HSE06 gives monoclinic As2 Hg3 In3 P1 Se3 (space group Cm) (+3% equibiaxial strain in (010)) a calculated band gap of 0.00 eV.
r2SCAN predicts that tetragonal calcium magnesium gold germanide (Ca2MgAu3Ge4) (space group P-4m2) has a resistivity times mean free path along worst axis of 31.3 ×10⁻¹⁶ Ω m².
r²SCAN+SOC gives orthorhombic magnesium zirconium nitride (MgZr3N) (space group Pmmm) a volume of 19.1 Å³ per atom.
PBE0 gives a Va_O-F_O pair in hexagonal lanthanum(III) oxide (space group P-3m1) a transition level above valence band (+3/+2) of 3.92 eV, a transition level above valence band (+2/+1) of 4.43 eV, a transition level above valence band (+1/-1) of 5.23 eV and a transition level above valence band (-1/-2) of 5.31 eV.
r²SCAN+U+rVV10 predicts that cubic rubidium manganese chloride (Rb2MnCl6) (space group Fm-3m) has a mean electron effective mass of 1.30 electron masses.
r2SCAN predicts that Ca2FeB10 (space group Pbam) has a states at the Fermi level of 0.032 per eV per atom.
r²SCAN+rVV10 predicts that fcc Au(110) on tetragonal CdAs2(110) (remark: this method failed a lab check: work of separation) has a work of separation of 1.54 J/m².
r²SCAN+rVV10 gives tetragonal PbClF(001) on rock-salt MgO(100) a work of separation of 0.35 J/m², a shortest distance across of 2.83 Å and an interface dipole of -0.06 eV.
r2SCAN gives Li2AgRhCl6 (space group R3) an energy above hull of 23 meV/atom, a cohesive energy of 3.21 eV/atom and a density of 3.61 g/cm³.
r2SCAN gives rhombohedral intermetallic Sc2Pd3In2 (space group R-3m) a quadrupole coupling size (In) of 158 MHz and a highest NQR line (In) of 26.3 MHz.
r²SCAN+rVV10 gives K6CdBr8 (space group Fm-3m) an energy above hull of 18 meV/atom, a cohesive energy of 3.03 eV/atom and a density of 3.02 g/cm³.
SG4 predicts that rhombohedral scandium indium sulfide (ScInS2) (space group R3m) has a lowest optical phonon at the zone centre (negative if imaginary) of 49.70 cm⁻¹.
HSE06 predicts that triclinic Ag3 Hg2 In3 Se6 Te2 (space group P1) has a mean electron effective mass of 0.06 electron masses.
r²SCAN+rVV10 gives amorphous Ge0.44Te0.24Se0.18Si0.14 (remark: a learned potential made the glass) a density of 4.757 g/cm³, a Young's modulus of 35.1 GPa, a mean coordination of 3.16, a mean bond length of 2.514 Å and a formation energy of 0.00368 eV/atom.
r²SCAN+rVV10 gives monoclinic potassium promethium terbium telluride (K3Pm2TbTe6) (space group C2/m) a distance to the next valence band of 0.00 eV.
r2SCAN predicts that rhombohedral intermetallic CaAu4ZnGa2 (space group R-3m) has a field gradient Vzz (Ca) of 0.25 ×10²¹ V/m², a field gradient's asymmetry (Ca) of 0.00, a quadrupole coupling size (Ca) of 0.249 MHz, a highest NQR line (Ca) of 0.053 MHz, a field gradient Vzz (Zn) of 2.51 ×10²¹ V/m² and a field gradient's asymmetry (Zn) of 0.00.